{"formula": "ScGaO3", "sg": "P63cm", "xc": "r2SCAN (on a learned potential's structures, which DFT didn't relax again where its forces were small, with any size correction from that potential's own relaxations)", "diffusion barrier of interstitial copper along the most favourable path [eV]": 0.515}
{"formula": "orthorhombic LiCdVO4", "sg": "Cmcm", "case": "ion: Cu, by: interstitial, directions: 1", "xc": "r2SCAN (on a learned potential's structures, which DFT didn't relax again where its forces were small, with any size correction from that potential's own relaxations)", "diffusion barrier of interstitial copper along the most favourable path [eV]": 0.234}